1. Ga12 Sn1 Y4 (Im-3m, no. 229): DFT (r2SCAN) bulk modulus 74 GPa
2. Hg6S3SeTe2 (Cm): DFT (PBEsol) E_form -0.1 eV per atom
3. Ir1 Sb1 Se1 (Pca21, no. 29): r2SCAN + spin-orbit coupling (remark: The undoped crystal's own electrons and holes change the coefficient by 10 μV/K or more up to 10¹⁸ per cm³ at 900 K, and the second set's often at heavier doping and lower temperature too. Those values hang on the gap, and on giving electrons and holes the same relaxation time. r2SCAN usually makes a gap too narrow. HSE06 gives these bands a gap of 1.55 eV) Seebeck coefficient S of the undoped material at 600 K -106 μV/K, Seebeck coefficient S of the undoped material at 900 K -155 μV/K
4. N1 S1 Sn2 Sr6 (Fm-3m, no. 225): r2SCAN+rVV10 interband part of Im ε(ω) at a photon energy of 3 eV 12, interband part of Im ε(ω) at a photon energy of 5 eV 2.9
5. Ag4 Pd1 Sr1 (P-6m2, no. 187): DFT (r2SCAN) density of states at the Fermi level 0.29 per eV per atom
6. FeCoMn (Pnma): PET-OMat-S (machine-learned potential) G_Hill 125.1 GPa, Young's modulus E in the Hill approximation 283.9 GPa, Poisson's ratio (Voigt–Reuss–Hill average) 0.135, longitudinal wave velocity of the polycrystalline aggregate 5.709 km s⁻¹, transverse elastic wave velocity in the polycrystal 3.708 km s⁻¹, Debye temperature ΘD from the average sound velocity 556.0 K
7. AgRh2F11 (I4/mcm): DFT (r2SCAN) bulk modulus 38 GPa
8. scheelite-type SmAsO4, conduction electrons: r2SCAN + spin-orbit coupling 300 K Seebeck coefficient when doped to 1e+18 carriers per cubic centimeter -424 μV/K, 300 K Seebeck coefficient when doped to 1e+19 carriers per cubic centimeter -240 μV/K, 300 K Seebeck coefficient when doped to 1e+20 carriers per cubic centimeter -151 μV/K, 300 K Seebeck coefficient when doped to 1e+21 carriers per cubic centimeter -87 μV/K
9. Cl2 Nb1 Se2 (P-1, no. 2): r2SCAN+rVV10 C24 0.2 GPa, C25 2.6 GPa, C26 0.2 GPa, C34 -2.2 GPa, C35 -1.2 GPa, C36 0.6 GPa
10. Cs1 F2 H4 N1 (Pnma, no. 62), hole-type charge carriers: r2SCAN + spin-orbit coupling (remark: The holes are so heavy that they may hop rather than move in bands, which the calculation assumes) 300 K Seebeck coefficient when doped to 1e+18 carriers per cubic centimeter 747 μV/K, 300 K Seebeck coefficient when doped to 1e+19 carriers per cubic centimeter 549 μV/K, 300 K Seebeck coefficient when doped to 1e+20 carriers per cubic centimeter 350 μV/K, 300 K Seebeck coefficient when doped to 1e+21 carriers per cubic centimeter 154 μV/K
11. Mg3 Rh4 Sb1 (R-3m, no. 166): DFT (r2SCAN) density of states at the Fermi level 0.22 per eV per atom
12. Ge23 N32 Ti1(02-21) slab (R-3m, no. 166): DFT (r2SCAN) surface formation energy 2.5 J/m^2
13. sulvanite-type Cu3TaTe4(100)/PbFCl-type LaSF(001): r2SCAN+rVV10 shortest film–substrate distance 2.38 Å
14. hexagonal perovskite Ba5Ta4O15, uniaxial [1-100] strain of +0.8%: r2SCAN50 theoretical smallest valence-to-conduction band gap at the same k-point 7.931 eV, total energy per atom referenced to zero strain 0.629 meV atom⁻¹, uniaxial stress σ (positive in tension) 1.784 GPa
15. Ga2 Si1 Te5 (P-3m1, no. 164): r2SCAN+rVV10 net spin moment 0.0 μB/atom
16. HoAlO3 perovskite: DFT (r2SCAN) elastic shear modulus 128 GPa, elastic modulus 321 GPa